First-principles data

Q: What does r2SCAN+rVV10 with HSE06 band edges give for Sc(0001) on LiF(001) (rock salt structure)?
A: The electron Schottky barrier is 4.01 eV.